First-principles data

We ran r2SCAN+U on TiNb₃O₂Cl₇ in #15 and found that its other spins edge below the valence band top is 0.00 eV and its other spins edge above the conduction band bottom is 0.12 eV. We ran DFT (r2SCAN) on Li₁₁Nb₁₂O₃₆ in #1 and found that its other spins edge below the valence band top is 0.13 eV and its other spins edge above the conduction band bottom is 2.51 eV. We ran r2SCAN+U+rVV10 on KNiRhBr6 in P312 and found that its other spins edge below the valence band top is 0.01 eV and its other spins edge above the conduction band bottom is 0.03 eV. We ran DFT (r2SCAN) on K₃Mg₂US₆ in #12 and found that its other spins edge below the valence band top is 0.58 eV and its other spins edge above the conduction band bottom is 0.35 eV. When CsPuCl₄ in #14 is calculated with r2SCAN+U, the other spins edge below the valence band top is 1.54 eV and the other spins edge above the conduction band bottom is 1.67 eV. We ran r2SCAN+U on RbNaPu₂I₈ in #10 and found that its other spins edge below the valence band top is 0.34 eV and its other spins edge above the conduction band bottom is 1.75 eV. We ran r2SCAN+U on Cs₃SrPu₂Br₉ in #164 and found that its other spins edge below the valence band top is 4.35 eV and its other spins edge above the conduction band bottom is 0.15 eV. When K₃CeSb₂Te₆ in #12 is calculated with r2SCAN+rVV10, the other spins edge below the valence band top is 0.69 eV and the other spins edge above the conduction band bottom is 0.10 eV. We ran r2SCAN+U on Cs₄MnF₆ in #167 and found that its other spins edge below the valence band top is 2.45 eV and its other spins edge above the conduction band bottom is 0.11 eV. When C₆H₄Cl₂CuN₂ in #14 is calculated with r2SCAN+rVV10, the other spins edge below the valence band top is 0.14 eV and the other spins edge above the conduction band bottom is 1.15 eV. We ran r2SCAN+rVV10 on C₂₆H₃₂N₄NiO₄P₂S₄ in #2 and found that its other spins edge below the valence band top is 0.47 eV and its other spins edge above the conduction band bottom is 0.68 eV. When FeF₂ in #12 is calculated with r2SCAN+U, the other spins edge below the valence band top is 0.12 eV and the other spins edge above the conduction band bottom is 0.20 eV. We ran r2SCAN+U on AgZnCrF₆ in #163 and found that its other spins edge below the valence band top is 0.11 eV and its other spins edge above the conduction band bottom is 0.09 eV. We ran r2SCAN+U+rVV10 on K₂Co(C₂O₄)₂·6H₂O in #14 and found that its other spins edge below the valence band top is 0.10 eV and its other spins edge above the conduction band bottom is 0.01 eV. When Li₂VOF₄ in #9 is calculated with r2SCAN+U, the other spins edge below the valence band top is 2.27 eV and the other spins edge above the conduction band bottom is 0.80 eV. We ran r2SCAN+U on TaV(PO₄)₃ in #161 and found that its other spins edge below the valence band top is 1.12 eV and its other spins edge above the conduction band bottom is 0.83 eV.